First-principles data

| Compound | Symmetry | Method | Reflectance (λ = 450 nm) [%] | Reflectance (λ = 550 nm) [%] | Reflectance (λ = 633 nm) [%] | Reflectance (λ = 650 nm) [%] |
|---|---|---|---|---|---|---|
| cubic Rh$_{6}$Ga$_{2}$B | Fm-3m | r2SCAN | 60 | 65 | 63 | 61 |
| Ti3Nb3Pt2 | R32 | r2SCAN | 62 | 69 | 67 | 66 |